Compound, Space group, Method, Result
Sc2Ni3Al, P63/mmc, DFT (r2SCAN), plasma frequency 3.38 eV; rms Fermi velocity 3.12 ×10⁵ m/s; resistivity times mean free path 14.3 ×10⁻¹⁶ Ω m²; lowest plasma frequency 3.07 eV; highest plasma frequency 3.92 eV; resistivity times mean free path along best axis 10.7 ×10⁻¹⁶ Ω m²
LaPd3P, Aea2, DFT (r2SCAN), plasma frequency 2.07 eV; rms Fermi velocity 4.25 ×10⁵ m/s; resistivity times mean free path 55.0 ×10⁻¹⁶ Ω m²; lowest plasma frequency 2.01 eV; highest plasma frequency 2.20 eV; resistivity times mean free path along best axis 51.5 ×10⁻¹⁶ Ω m²
Ca3Ag2In4, C2/m, DFT (r2SCAN), plasma frequency 3.69 eV; rms Fermi velocity 6.01 ×10⁵ m/s; resistivity times mean free path 23.4 ×10⁻¹⁶ Ω m²; lowest plasma frequency 2.94 eV; highest plasma frequency 4.17 eV; resistivity times mean free path along best axis 17.6 ×10⁻¹⁶ Ω m²
Nb5H4, I4/m, DFT (r2SCAN), plasma frequency 4.12 eV; rms Fermi velocity 6.08 ×10⁵ m/s; resistivity times mean free path 19.6 ×10⁻¹⁶ Ω m²; lowest plasma frequency 4.07 eV; highest plasma frequency 4.14 eV; resistivity times mean free path along best axis 19.4 ×10⁻¹⁶ Ω m²
YbGa2, P63/mmc, DFT (r2SCAN), plasma frequency 2.34 eV; rms Fermi velocity 4.00 ×10⁵ m/s; resistivity times mean free path 38.7 ×10⁻¹⁶ Ω m²; lowest plasma frequency 1.53 eV; highest plasma frequency 2.65 eV; resistivity times mean free path along best axis 31.1 ×10⁻¹⁶ Ω m²
Nb2W3Mo, Imma, DFT (r2SCAN), plasma frequency 7.15 eV; rms Fermi velocity 8.62 ×10⁵ m/s; resistivity times mean free path 8.68 ×10⁻¹⁶ Ω m²; lowest plasma frequency 6.89 eV; highest plasma frequency 7.48 eV; resistivity times mean free path along best axis 8.04 ×10⁻¹⁶ Ω m²
Y3Ru3InGa8, Pm-3m, DFT (r2SCAN), plasma frequency 3.30 eV; rms Fermi velocity 4.64 ×10⁵ m/s; resistivity times mean free path 22.9 ×10⁻¹⁶ Ω m²
Fe2MnAl, F-43m, DFT (r2SCAN), plasma frequency 5.48 eV; rms Fermi velocity 6.63 ×10⁵ m/s; resistivity times mean free path 12.6 ×10⁻¹⁶ Ω m²; spin polarisation of current 94 %
Ba2Zn2GeSi, P-6m2, DFT (r2SCAN), plasma frequency 1.95 eV; rms Fermi velocity 4.71 ×10⁵ m/s; resistivity times mean free path 63.0 ×10⁻¹⁶ Ω m²; lowest plasma frequency 1.13 eV; highest plasma frequency 2.26 eV; resistivity times mean free path along best axis 48.7 ×10⁻¹⁶ Ω m²
Ti3Rh4Cu, R-3m, DFT (r2SCAN), plasma frequency 3.02 eV; rms Fermi velocity 2.73 ×10⁵ m/s; resistivity times mean free path 17.1 ×10⁻¹⁶ Ω m²; lowest plasma frequency 2.61 eV; highest plasma frequency 3.20 eV; resistivity times mean free path along best axis 15.2 ×10⁻¹⁶ Ω m²
Ti4Ni2Pt3, C2/m, DFT (r2SCAN), plasma frequency 2.69 eV; rms Fermi velocity 2.27 ×10⁵ m/s; resistivity times mean free path 17.6 ×10⁻¹⁶ Ω m²; lowest plasma frequency 2.27 eV; highest plasma frequency 3.06 eV; resistivity times mean free path along best axis 15.2 ×10⁻¹⁶ Ω m²
La3Y3ScSe8, R-3m, r2SCAN+rVV10, plasma frequency 3.51 eV; rms Fermi velocity 5.27 ×10⁵ m/s; resistivity times mean free path 22.9 ×10⁻¹⁶ Ω m²; lowest plasma frequency 3.48 eV; highest plasma frequency 3.53 eV; resistivity times mean free path along best axis 22.6 ×10⁻¹⁶ Ω m²
PtAu2Bi4, Cmmm, r2SCAN+rVV10, plasma frequency 4.91 eV; rms Fermi velocity 7.64 ×10⁵ m/s; resistivity times mean free path 16.7 ×10⁻¹⁶ Ω m²; lowest plasma frequency 3.96 eV; highest plasma frequency 5.59 eV; resistivity times mean free path along best axis 13.3 ×10⁻¹⁶ Ω m²
MgPt2Zn3Si2, P3m1, DFT (r2SCAN), plasma frequency 4.72 eV; rms Fermi velocity 7.68 ×10⁵ m/s; resistivity times mean free path 18.8 ×10⁻¹⁶ Ω m²; lowest plasma frequency 2.67 eV; highest plasma frequency 5.47 eV; resistivity times mean free path along best axis 14.5 ×10⁻¹⁶ Ω m²
Ti2Ni, Fd-3m, DFT (r2SCAN), plasma frequency 1.58 eV; rms Fermi velocity 1.18 ×10⁵ m/s; resistivity times mean free path 26.2 ×10⁻¹⁶ Ω m²; spin polarisation of current -7 %
V6FeCo, I4/mmm, DFT (r2SCAN), plasma frequency 3.44 eV; rms Fermi velocity 3.16 ×10⁵ m/s; resistivity times mean free path 14.6 ×10⁻¹⁶ Ω m²; lowest plasma frequency 2.92 eV; highest plasma frequency 3.68 eV; resistivity times mean free path along best axis 12.7 ×10⁻¹⁶ Ω m²
Ag2Au3Ge, P21/m, DFT (r2SCAN), plasma frequency 5.31 eV; rms Fermi velocity 8.97 ×10⁵ m/s; resistivity times mean free path 16.6 ×10⁻¹⁶ Ω m²; lowest plasma frequency 4.39 eV; highest plasma frequency 6.15 eV; resistivity times mean free path along best axis 12.9 ×10⁻¹⁶ Ω m²
La3Pt2Cu4, C2/m, DFT (r2SCAN), plasma frequency 3.84 eV; rms Fermi velocity 4.12 ×10⁵ m/s; resistivity times mean free path 15.1 ×10⁻¹⁶ Ω m²; lowest plasma frequency 3.40 eV; highest plasma frequency 4.08 eV; resistivity times mean free path along best axis 13.4 ×10⁻¹⁶ Ω m²
Fe3Ni2Pt4, C2/m, DFT (r2SCAN), plasma frequency 4.85 eV; rms Fermi velocity 4.64 ×10⁵ m/s; resistivity times mean free path 13.6 ×10⁻¹⁶ Ω m²; lowest plasma frequency 4.68 eV; highest plasma frequency 5.13 eV; resistivity times mean free path along best axis 12.0 ×10⁻¹⁶ Ω m²
TbCu4Ag, F-43m, DFT (r2SCAN), plasma frequency 3.37 eV; rms Fermi velocity 3.48 ×10⁵ m/s; resistivity times mean free path 18.2 ×10⁻¹⁶ Ω m²
Mg8PdSi2, C2/m, DFT (r2SCAN), plasma frequency 3.60 eV; rms Fermi velocity 6.71 ×10⁵ m/s; resistivity times mean free path 26.5 ×10⁻¹⁶ Ω m²; lowest plasma frequency 3.10 eV; highest plasma frequency 3.91 eV; resistivity times mean free path along best axis 23.3 ×10⁻¹⁶ Ω m²
Hf2ZrIrAg2Al3, Amm2, DFT (r2SCAN), plasma frequency 3.04 eV; rms Fermi velocity 3.34 ×10⁵ m/s; resistivity times mean free path 19.3 ×10⁻¹⁶ Ω m²; lowest plasma frequency 2.70 eV; highest plasma frequency 3.62 eV; resistivity times mean free path along best axis 14.8 ×10⁻¹⁶ Ω m²
Sc3Au4Sn4, Immm, DFT (r2SCAN), plasma frequency 2.85 eV; rms Fermi velocity 4.78 ×10⁵ m/s; resistivity times mean free path 32.4 ×10⁻¹⁶ Ω m²; lowest plasma frequency 2.13 eV; highest plasma frequency 3.78 eV; resistivity times mean free path along best axis 21.7 ×10⁻¹⁶ Ω m²
ScTi2, P-62m, DFT (r2SCAN), plasma frequency 1.86 eV; rms Fermi velocity 1.96 ×10⁵ m/s; resistivity times mean free path 30.8 ×10⁻¹⁶ Ω m²; lowest plasma frequency 1.64 eV; highest plasma frequency 1.96 eV; resistivity times mean free path along best axis 29.7 ×10⁻¹⁶ Ω m²
InSnSe, I4/mmm, r2SCAN+rVV10, plasma frequency 5.61 eV; rms Fermi velocity 10.2 ×10⁵ m/s; resistivity times mean free path 16.8 ×10⁻¹⁶ Ω m²; lowest plasma frequency 4.18 eV; highest plasma frequency 6.21 eV; resistivity times mean free path along best axis 13.6 ×10⁻¹⁶ Ω m²
Zr3Pt3Zn2Al, Amm2, DFT (r2SCAN), plasma frequency 3.53 eV; rms Fermi velocity 4.00 ×10⁵ m/s; resistivity times mean free path 17.4 ×10⁻¹⁶ Ω m²; lowest plasma frequency 2.07 eV; highest plasma frequency 5.22 eV; resistivity times mean free path along best axis 8.97 ×10⁻¹⁶ Ω m²
Y2MgRu, Pnma, DFT (r2SCAN), plasma frequency 2.23 eV; rms Fermi velocity 2.96 ×10⁵ m/s; resistivity times mean free path 31.1 ×10⁻¹⁶ Ω m²; lowest plasma frequency 1.99 eV; highest plasma frequency 2.36 eV; resistivity times mean free path along best axis 27.5 ×10⁻¹⁶ Ω m²
Mg3PtAl3Ge2, P-62m, DFT (r2SCAN), plasma frequency 4.29 eV; rms Fermi velocity 8.15 ×10⁵ m/s; resistivity times mean free path 23.1 ×10⁻¹⁶ Ω m²; lowest plasma frequency 3.72 eV; highest plasma frequency 5.25 eV; resistivity times mean free path along best axis 17.0 ×10⁻¹⁶ Ω m²